First-principles data

Crystal & Symmetry & Case & Method & Longest La–neighbour distance in the first coordination sphere [angstrom] & Strain perpendicular to the (010) plane [%] \\
\hline
KLa₂NbO₆ & C2/m & +3% biaxial strain parallel to (010) & DFT-HSE06 & 2.818 & -1.209 \\